Au5SrBa5 (C2/m, #12) by r2SCAN -> electrons per atom (filled shells, Ba 5p) 6.0, band centre from the Fermi level (filled shells, Ba 5p) -14.40 eV, electrons per atom (filled shells, Au 5d) 9.9, band centre from the Fermi level (filled shells, Au 5d) -4.78 eV
Cs3CdNO3I4 (Pnma, #62) by r2SCAN+rVV10 -> electrons per atom (filled shells, I 5p) 5.6, band centre from the valence band top (filled shells, I 5p) -0.90 eV, electrons per atom (filled shells, O 2p) 4.5, band centre from the valence band top (filled shells, O 2p) -3.36 eV
WK2CsF6 (P21/c, #14) by r2SCAN+U -> electrons per atom (filled shells, F 2p) 5.7, band centre from the valence band top (filled shells, F 2p) -4.83 eV
AgIn4F12 (I4/mmm) by r2SCAN -> electrons per atom (filled shells, Ag 4d) 10, band centre from the Fermi level (filled shells, Ag 4d) -3.85 eV, electrons per atom (filled shells, In 5s) 0.6, band centre from the Fermi level (filled shells, In 5s) -7.79 eV, electrons per atom (filled shells, In 5p) 0.5, band centre from the Fermi level (filled shells, In 5p) -7.78 eV
In2AgIrBa (P4/mmm, #123) by r2SCAN -> electrons per atom (filled shells, In 5s) 1.4, band centre from the Fermi level (filled shells, In 5s) -5.70 eV, electrons per atom (filled shells, In 5p) 2.3, band centre from the Fermi level (filled shells, In 5p) -2.62 eV
Bi5Rh3Ce2 (Cmc21, #36) by r2SCAN -> electrons per atom (filled shells, Bi 6s) 1.7, band centre from the Fermi level (filled shells, Bi 6s) -11.41 eV, electrons per atom (filled shells, Bi 6p) 3.1, band centre from the Fermi level (filled shells, Bi 6p) -3.46 eV
Sn5Zn6Sr3 (Pmmn, #59) by r2SCAN -> electrons per atom (filled shells, Zn 3d) 10, band centre from the Fermi level (filled shells, Zn 3d) -7.66 eV, electrons per atom (filled shells, Sn 5s) 1.7, band centre from the Fermi level (filled shells, Sn 5s) -7.42 eV, electrons per atom (filled shells, Sn 5p) 3.8, band centre from the Fermi level (filled shells, Sn 5p) -2.44 eV
AlGa12Y4 (Im-3m, #229) by r2SCAN -> electrons per atom (filled shells, Y 4d) 2.2, band centre from the Fermi level (filled shells, Y 4d) -2.73 eV, electrons per atom (filled shells, Ga 4s) 1.1, band centre from the Fermi level (filled shells, Ga 4s) -6.35 eV, electrons per atom (filled shells, Ga 4p) 2.0, band centre from the Fermi level (filled shells, Ga 4p) -3.55 eV
MnAgTe2 (P21/m, #11) by r2SCAN+rVV10 -> electrons per atom (filled shells, Ag 4d) 9.9, band centre from the Fermi level (filled shells, Ag 4d) -4.67 eV, electrons per atom (filled shells, Mn 3d) 5.4, band centre from the Fermi level (filled shells, Mn 3d) -3.58 eV, electrons per atom (filled shells, Te 5s) 1.9, band centre from the Fermi level (filled shells, Te 5s) -11.47 eV
Ca5Co3Si4O16 (P-1) by r2SCAN+U -> electrons per atom (filled shells, Co 3d) 7.2, band centre from the valence band top (filled shells, Co 3d) -2.51 eV, electrons per atom (filled shells, Si 3p) 0.9, band centre from the valence band top (filled shells, Si 3p) -4.55 eV, electrons per atom (filled shells, O 2p) 5.2, band centre from the valence band top (filled shells, O 2p) -3.00 eV
ZnPd6W (P4/mmm, #123) by r2SCAN -> electrons per atom (filled shells, W 5d) 4.7, band centre from the Fermi level (filled shells, W 5d) -3.70 eV, electrons per atom (filled shells, Pd 4d) 9.3, band centre from the Fermi level (filled shells, Pd 4d) -3.38 eV, electrons per atom (filled shells, Zn 3d) 10, band centre from the Fermi level (filled shells, Zn 3d) -7.27 eV
CoCaN3 (C2/m, #12) by r2SCAN -> electrons per atom (filled shells, Co 3d) 7.3, band centre from the valence band top (filled shells, Co 3d) -2.93 eV, electrons per atom (filled shells, N 2p) 3.6, band centre from the valence band top (filled shells, N 2p) -5.57 eV
SnZnMg2Sr (I4mm, #107) by r2SCAN -> electrons per atom (filled shells, Zn 3d) 10, band centre from the Fermi level (filled shells, Zn 3d) -7.25 eV, electrons per atom (filled shells, Sn 5s) 1.7, band centre from the Fermi level (filled shells, Sn 5s) -7.21 eV, electrons per atom (filled shells, Sn 5p) 4.4, band centre from the Fermi level (filled shells, Sn 5p) -1.83 eV
Ga5Cu5Ca2 (Pmmm, #47) by r2SCAN -> electrons per atom (filled shells, Cu 3d) 9.7, band centre from the Fermi level (filled shells, Cu 3d) -3.43 eV, electrons per atom (filled shells, Ga 4s) 1.3, band centre from the Fermi level (filled shells, Ga 4s) -6.82 eV, electrons per atom (filled shells, Ga 4p) 2.7, band centre from the Fermi level (filled shells, Ga 4p) -3.47 eV
La6SeBr8 (R-3) by r2SCAN+rVV10 -> electrons per atom (filled shells, Br 4p) 5.2, band centre from the Fermi level (filled shells, Br 4p) -5.50 eV
In9Co2Ba (P6/mmm, #191) by r2SCAN -> electrons per atom (filled shells, In 5p) 2.1, band centre from the Fermi level (filled shells, In 5p) -3.44 eV